Simulation summary

Formula, Symmetry, Method, Result
orthorhombic MgTe2O5, Pbcn, revPBE+D3, unit cell volume (32 atoms) 465.3 Å³; volume per atom 14.54 Å³
Mg2PtZn3, R-3m, GGA-PBEsol, "unit cell volume (hexagonal axes, Z = 3) 283.3 Å³"
monoclinic W3TaSe5Te3, Pm, PBE+D3(BJ), unit cell volume 262.4 Å³; number of formula units Z 1
monoclinic LiAuI2 (lithium gold iodide), C2/m, r²SCAN+rVV10, unit cell volume (8 atoms) 244.6 Å³
tetragonal Sr2ScAg3 intermetallic, P4/mmm, HSE06 hybrid DFT, unit cell volume 160.1 Å³; number of formula units Z 1; volume per atom 26.69 Å³
hexagonal HfIrGe (hafnium iridium germanide), P-62m, GGA-PBEsol, unit cell volume 145.3 Å³; number of atoms in the cell 9
tetragonal cobalt(II) oxide, P4_2/mmc, PET-OMat-S (machine-learned potential), unit cell volume 47.79 Å³; number of formula units Z 2
rhombohedral ordered Sn0.9Si0.1, R3m, GFN1-xTB (tight binding), unit cell volume (hexagonal axes) 988.1 Å³; number of atoms in the cell 30